First-principles data

tetragonal FeNiB2 in No. 119
functional: PET-OMat-S (machine-learned potential)
unit cell volume: 127.6 Å³
number of atoms in the cell: 16

SrGaBi in Pnma
functional: r2SCAN+SOC
unit cell volume (Z = 4): 387.3 Å³
volume per atom: 32.28 Å³

AlB2-type LuB2
functional: DFT (PBEsol)
volume of the unit cell (Z = 1): 32.66 Å³
volume per atom: 10.89 Å³

orthorhombic Y2AgGe6 in No. 38
functional: DFT (r2SCAN)
cell volume: 367.5 Å³
number of formula units Z: 2
volume per atom: 20.41 Å³

Os in P63/mmc
functional: DFT (LDA)
volume of the conventional unit cell (2 atoms): 27.12 Å³
volume per atom: 13.56 Å³

tetragonal NaInTe2 in No. 140
functional: PET-OMat-S (machine-learned potential)
volume of the unit cell: 517.3 Å³
number of atoms in the cell: 16
volume per atom: 32.33 Å³

CaV2O5 in C2/c
functional: DFT (r2SCAN)
volume of the unit cell: 389.8 Å³
number of formula units Z: 4

rhombohedral TiRu2P3 in No. 166
functional: r2SCAN+rVV10
unit cell volume (hexagonal axes): 263.0 Å³
number of atoms in the cell: 18
volume per atom: 14.61 Å³

orthorhombic SnSi2CGe2 in No. 44
functional: DFT (PBEsol)
volume of the unit cell (12 atoms): 229.5 Å³
volume per atom: 19.12 Å³

beta-BiPd
functional: DFT (PBEsol)
unit cell volume: 678.0 Å³
number of formula units Z: 16

ZnGaAlO4 in Imma
functional: hybrid DFT (HSE06)
volume of the unit cell (28 atoms): 276.6 Å³

zincblende BeTe
functional: DFT (r2SCAN)
cell volume V (8 atoms): 181.1 Å³
volume per atom: 22.64 Å³